HSE predicts that TiAsO$_4$ [No. 8] has a calculated least direct gap of 4.18 eV and a calculated band gap with spin-orbit coupling of 4.12 eV. HSE06+D3 gives Ca$_2$TeI$_2$ [No. 71] a calculated least direct gap of 3.28 eV, a density of 4.21 g/cm³ and an energy above competing phases of 136 meV/atom. r2SCAN+rVV10 gives C$_{18}$H$_{48}$GeSi$_3$Sn [No. 146] a calculated least direct gap of 4.77 eV and a calculated band gap with spin-orbit coupling of 4.66 eV. HSEsol gives CdV2O6 [Pbcn] a calculated least direct gap of 3.85 eV, a density of 5.34 g/cm³ and an energy above competing phases of 41 meV/atom. In experiments on CdV2O6 (C2/m), the density is 4280 kg/m³, or 4.28 g/cm³.